DFT results

MACE-MPA-0 (machine-learned potential) run on PbZnSeTe (R3m, rhombohedral) finished: unit cell volume (hexagonal axes, 12 atoms) = 413.8 Å³
r2SCAN run on CsKSn2F6 (Fm-3m, cubic) finished: cell volume V = 830.8 Å³, number of atoms in the cell = 40
PET-MAD-S 1.6 (machine-learned potential) run on In4Ga2As3Sb3 (Amm2, orthorhombic) finished: unit cell volume (Z = 2) = 596.1 Å³
PET-OMat-S+D3(BJ) (machine-learned potential) run on Bi2Sb2S3Te3 (Cm) finished: unit-cell volume (20 atoms) = 573.3 Å³
r2SCAN run on spinel magnesium indium oxide finished: cell volume = 715.1 Å³, number of formula units Z = 8
GFN1-xTB (tight binding) run on In3GaBN5 (R3m) finished: cell volume V (hexagonal axes, 30 atoms) = 419.9 Å³
PBE+D3 run on Ba6PbSnO2 (P4/mmm, tetragonal) finished: unit cell volume (10 atoms) = 331.7 Å³, volume per atom = 33.17 Å³
LDA run on cubic perovskite PbSnO3 (Pm-3m) finished: unit-cell volume = 66.00 Å³, number of formula units Z = 1